Simulation summary

[MACE-MPA-0 (machine-learned potential)] In2BP2As (space group I-4m2): conventional cell volume (12 atoms) = 260.0 Å³, volume per atom = 21.67 Å³
[r²SCAN] Ho2ZnSb4 (space group P-4m2): conventional cell volume = 182.3 Å³, number of formula units Z = 1
[r²SCAN] Ge3Si6C (space group Imm2): conventional cell volume = 373.4 Å³, number of atoms in the cell = 20
[PBEsol] CaHgZnSi2 (space group I-4m2): conventional cell volume (10 atoms) = 194.1 Å³
[BEEF-vdW] YTaN2O (space group P4mm): conventional cell volume (5 atoms) = 72.68 Å³, volume per atom = 14.54 Å³
[SCAN] simple cubic Ge: conventional cell volume (1 atom) = 19.08 Å³
[PET-OMat-S (machine-learned potential)] NbIr2 (space group I41/amd): conventional cell volume (12 atoms) = 195.2 Å³
[r2SCAN+rVV10] Mg6ZnAlSbTe7 (space group Pmn21): conventional cell volume (32 atoms) = 1028 Å³
[r2SCAN+rVV10] Mg2NiGa3 (space group Pmm2): conventional cell volume = 98.07 Å³, number of formula units Z = 1
[PET-MAD-S 1.6 (machine-learned potential)] CaYAgIn (space group F-43m): conventional cell volume = 412.0 Å³, number of atoms in the cell = 16, volume per atom = 25.75 Å³
[r²SCAN] CuFe2O4 (space group P4122): conventional cell volume = 292.0 Å³, number of formula units Z = 4, volume per atom = 10.43 Å³
[rigid-ion Morse (force field)] fluorite-type SnO2 (space group Fm-3m): conventional cell volume (12 atoms) = 130.5 Å³
[PET-OMAD-S (machine-learned potential)] NaZn2 (space group P6/mmm): conventional cell volume = 53.58 Å³, number of atoms in the cell = 3
[r²SCAN] Ba2Rh3AgSn4 (space group P-4m2): conventional cell volume = 241.1 Å³, number of atoms in the cell = 10, volume per atom = 24.11 Å³
[SOGGA] IrWO4 (space group I41md) (remark: doubtful): conventional cell volume (Z = 4) = 263.4 Å³
[r²SCAN] ScBi3Ru2O9 (space group C2/m): conventional cell volume = 393.9 Å³, number of atoms in the cell = 30
[r²SCAN] BiCuSeO (space group P4/nmm): conventional cell volume = 138.5 Å³, number of formula units Z = 2
[MACE-MPA-0 (machine-learned potential)] LaCo2Ge2 (space group I4/mmm): conventional cell volume (10 atoms) = 172.4 Å³
[Stillinger-Weber (force field)] Cd2Zn3S3Se2 (space group R3m): conventional cell volume (hexagonal axes) = 682.2 Å³, number of formula units Z = 3, volume per atom = 22.74 Å³
[r2SCAN+D3(BJ)] Y2HfN2 (space group C2/m): conventional cell volume = 164.7 Å³, number of atoms in the cell = 10
[LDA] ZnSnN2 (space group P3m1): conventional cell volume = 52.42 Å³, number of formula units Z = 1
[PBEsol] InAl2Sb3 (space group P3m1): conventional cell volume (Z = 1) = 186.1 Å³, volume per atom = 31.01 Å³
[r2SCAN+D3(BJ)] C5H4F2OS2 (space group C2/c): conventional cell volume = 714.1 Å³, number of formula units Z = 4
[r2SCAN+rVV10] CaBi4O9 (space group P2/c): conventional cell volume (Z = 2) = 404.3 Å³